scrutinyite-type SnO₂; r²SCAN; cell volume V 143.1 Å³; number of formula units Z 4
Sn₂As₅ (C2/m, #12); r²SCAN; cell volume V (Z = 4) 767.8 Å³
LuSc(PO₄)₂ (I-4m2, #119); r²SCAN; cell volume V 263.8 Å³; number of atoms in the cell 24
Mn2CrTaO6 (R3); r2SCAN+U; cell volume V (hexagonal axes, Z = 3) 328.2 Å³
zinc-blende ZnTe; BLYP+D3; cell volume V (8 atoms) 237.3 Å³
Ta2MoLi (P4/mmm); HSE06; cell volume V (Z = 1) 64.08 Å³
AgCdScCl₆ (P-31c, #163); r2SCAN+rVV10; cell volume V (18 atoms) 432.4 Å³; volume per atom 24.02 Å³
TiNb₃C₂N₂ (P3m1, #156); r²SCAN; cell volume V 175.8 Å³; number of formula units Z 2
Pt3Zn3Sb2 (Pmm2); PBEsol; cell volume V (8 atoms) 135.5 Å³; volume per atom 16.94 Å³
SiSn (P6₃mc, #186); MACE-MPA-0 (machine-learned potential); cell volume V 327.8 Å³; number of formula units Z 6; volume per atom 27.32 Å³
C₁₂H₁₄Ru (P2₁2₁2₁, #19); HSE06+D3(BJ); cell volume V 918.8 Å³; number of atoms in the cell 108; volume per atom 8.507 Å³
BaNa2GeSSe3 (P1); HSE06; cell volume V 423.6 Å³; number of formula units Z 2; volume per atom 26.47 Å³
FeN₂Se₂ (C2/m, #12); r2SCAN+rVV10; cell volume V (10 atoms) 198.4 Å³; volume per atom 19.84 Å³
SrZrPt₂Bi₂ (R3m, #160); PET-MAD-S 1.6 (machine-learned potential); cell volume V (hexagonal axes) 470.2 Å³; number of atoms in the cell 18; volume per atom 26.12 Å³
NaRhO₂ (P6₃/mmc, #194); r2SCAN+rVV10; cell volume V 85.92 Å³; number of atoms in the cell 8
PbSnSTe (P21/m); PBE0-1/3+SOC; cell volume V 244.0 Å³; number of formula units Z 2
TiNbSi₄ (Amm2, #38); PET-MAD-S 1.6 (machine-learned potential); cell volume V 172.7 Å³; number of atoms in the cell 12; volume per atom 14.39 Å³
HgZnO₂ (P3m1, #156); SevenNet-l3i5 (machine-learned potential); cell volume V 182.2 Å³; number of formula units Z 3
Ag₂HgSiTeS₃ (Cm, #8); r2SCAN+rVV10; cell volume V (16 atoms) 379.8 Å³; volume per atom 23.74 Å³
YNiC₂ (Amm2, #38); BEEF-vdW; cell volume V (8 atoms) 98.72 Å³
Rb2TiO3 (P21/m); r²SCAN; cell volume V 217.4 Å³; number of atoms in the cell 12
Na₄GaI₅ (I4/m, #87); MACE-MPA-0 (machine-learned potential); cell volume V (Z = 2) 710.2 Å³
In3Al3N5P (P3m1); r²SCAN; cell volume V 169.9 Å³; number of formula units Z 1
CuHg₂GaS₄ (I-42m, #121); r2SCAN0+SOC; cell volume V 348.5 Å³; number of formula units Z 2
HgScAu₂Si₂ (Amm2, #38); PET-MAD-S 1.6 (machine-learned potential); cell volume V 220.6 Å³; number of formula units Z 2
cubic LuH₂; LDA; cell volume V (12 atoms) 118.3 Å³
HfMo₅ (P4/mmm, #123); PBEsol; cell volume V 96.41 Å³; number of formula units Z 1
ordered Sn₀.₃₇₅Ge₀.₃₇₅Si₀.₂₅ (R3m, #160); GFN1-xTB (tight binding); cell volume V (hexagonal axes, 24 atoms) 643.0 Å³
Cu6Zn3Al (P21/m); r²SCAN; cell volume V (20 atoms) 246.4 Å³
AgHfTi2S6 (P-31m); r²SCAN; cell volume V 202.2 Å³; number of formula units Z 1
La4Si2O7Se3 (I41/amd); r²SCAN; cell volume V 2234 Å³; number of formula units Z 8
TaPt (P4/nmm, #129); MACE-MPA-0 (machine-learned potential); cell volume V 66.74 Å³; number of atoms in the cell 4